| compound | symmetry | method | cell volume [Å³] | number of formula units Z | volume per atom [Å³] |
|---|---|---|---|---|---|
| NaAg₂SeI | Fmm2 | r2SCAN+rVV10 | 1016 | 8 | 25.41 |